Crystal & Space group & Theory & Result \\
\hline
orthorhombic perovskite O$_3$ScV & - & r2SCAN+U & cell volume V (20 atoms) 206.6 Å³ \\
CdF$_6$Mo & P6$_3$/mmc & GGA-PBEsol & unit cell volume 268.6 Å³; number of formula units Z 2; volume per atom 16.79 Å³ \\
Ba$_2$O$_6$SnTa & P4/mmm & GGA-PBE & unit cell volume (Z = 1) 149.7 Å³ \\
Ir & Im-3m & PET-OMat-S (machine-learned potential) & volume of the unit cell (2 atoms) 30.15 Å³ \\
2H delafossite copper indium oxide & - & r²SCAN & cell volume 109.5 Å³; number of formula units Z 2 \\
PdCu4Mg3Zn & Fmm2 & r²SCAN & volume of the unit cell (36 atoms) 514.8 Å³; volume per atom 14.30 Å³ \\
AgZnGaTe3 & Cm & HSEsol & unit-cell volume (12 atoms) 349.6 Å³; volume per atom 29.13 Å³ \\
PdF3 & P321 & GGA-PBEsol & cell volume (12 atoms) 179.1 Å³ \\
MgGeN$_2$ (magnesium germanium nitride) & P3m1 & GGA-PBE & volume of the unit cell (4 atoms) 49.24 Å³ \\
GeNi$_4$S$_8$Sn & F$\bar{4}$3m & PET-OMat-S (machine-learned potential) & unit cell volume 1006 Å³; number of formula units Z 4; volume per atom 17.96 Å³ \\
zincblende lithium iodide & - & GGA-PBE & unit cell volume 267.1 Å³; number of atoms in the cell 8 \\
CrVO3(OH) & Pm & r²SCAN & volume of the conventional unit cell (Z = 1) 61.53 Å³ \\
AgAu$_2$CsSe$_2$ & C2/m & r²SCAN & volume of the conventional unit cell 386.8 Å³; number of formula units Z 2 \\
Hf3Ir2Si3 & Cmcm & GGA-PBE & volume of the conventional unit cell (Z = 4) 526.4 Å³ \\
SnS$_2$ (tin disulfide) & P$\bar{3}$m1 & GGA-PBE & unit cell volume 82.92 Å³; number of formula units Z 1 \\
AlSiO3 & P-31m & r²SCAN & conventional cell volume (Z = 2) 107.4 Å³; volume per atom 10.74 Å³ \\